First-principles data

We ran r2SCAN on Al₃LaO₁₂Sr₃Ta (#38) and found that its La 5d PDOS per atom integrated over occupied states is 1.1, its occupied La 5d band centre relative to E_F is -2.60 eV, its La 4f PDOS per atom integrated over occupied states is 0.2, its occupied La 4f band centre relative to E_F is -1.62 eV, its Al 3p PDOS per atom integrated over occupied states is 0.7 and its occupied Al 3p band centre relative to E_F is -3.73 eV.
When SrCaF4 (I41/amd) is calculated with r2SCAN, the rms displacement of Sr along c at 298 K is 0.080 Å, the root-mean-square displacement of strontium perpendicular to the c axis at 298 K is 0.079 Å, the rms displacement of Ca along c at 298 K is 0.083 Å, the root-mean-square displacement of calcium perpendicular to the c axis at 298 K is 0.083 Å, the rms displacement of F along c at 298 K is 0.099 Å and the root-mean-square displacement of fluorine perpendicular to the c axis at 298 K is 0.098 Å.
When Sr₂Ni₅Ge₄ (strontium nickel germanide) (#69) is calculated with r2SCAN, the avg. Bader charge (Sr) is 1.38 e, the avg. Bader charge (Ni) is -0.34 e and the avg. Bader charge (Ge) is -0.27 e.
We ran PET-OMat-S (machine-learned potential) on intermetallic Ta₂MoRh (#123) and found that its formation energy from the elements is -0.34 eV per atom.